CuNi₆O₈ (Fm3̄m, #225) (double counting: following, bands: r2scan, kelvin: 600) was studied in r²SCAN+DMFT at 600 K, paramagnetic, with an assumed rate for phonons, where its resistivity at 600 K by DMFT equals 445 μΩ cm.

Within r²SCAN+DMFT at 600 K with a fixed double counting, paramagnetic, with an assumed rate for phonons, MnFeGa (Pnma, #62) is found to have a resistivity at 600 K by DMFT of 176 μΩ cm and a paramagnet's Seebeck coefficient at 600 K by DMFT of -2 μV/K.

Co₈Pt₃ (C2/m, #12) was studied in r²SCAN+DMFT at 600 K with a fixed double counting, paramagnetic, with an assumed rate for phonons, where its resistivity at 600 K by DMFT equals 26 μΩ cm.

Within r²SCAN+DMFT at 600 K with a fixed double counting, paramagnetic, with an assumed rate for phonons, manganese antimony nitride (Mn₃SbN) (P4̄m2, #115) (double counting: fixed, bands: r2scan, kelvin: 600) is found to have a resistivity at 600 K by DMFT of 193 μΩ cm and a paramagnet's Seebeck coefficient at 600 K by DMFT of -6 μV/K.